Computed values

Within DFT-r2SCAN, RuCa3N3 [P63/m] is found to have a D_calc of 3.80 g/cm^3.